Simulation summary

| formula | space group | method | result |
|---|---|---|---|
| Ge₂SiC | R3m | LDA | conventional cell volume (hexagonal axes, 12 atoms) 190.4 Å³ |
| RuMn₃ | Fm3̄m | r2SCAN | conventional cell volume (Z = 4) 224.0 Å³ |
| AgC₂N₃ | Cmcm | r²SCAN+D3(BJ) | conventional cell volume (24 atoms) 325.4 Å³ |
| In₂O | Pn3̄m | r2SCAN | conventional cell volume (6 atoms) 126.8 Å³ |
| SrBa₃Cl₈ | Pm3̄m | PBEsol | conventional cell volume 365.5 Å³; number of formula units Z 1; volume per atom 30.46 Å³ |
| ZrMgLa₂O₆ | Fm3̄m | r2SCAN | conventional cell volume 520.4 Å³; number of atoms in the cell 40; volume per atom 13.01 Å³ |
| CoFeB | Fmmm | r2SCAN | conventional cell volume 211.9 Å³; number of formula units Z 8 |
| Mg15CdB144N16 | R3m | r2SCAN | conventional cell volume (hexagonal axes) 4166 Å³; number of formula units Z 3 |